DFT results

| Crystal | Space group | Functional | Cell volume (Z = 2) [Å³] |
|---|---|---|---|
| Li2BaI4 | C2/m | PET-OMat-S (machine-learned potential) | 615.0 |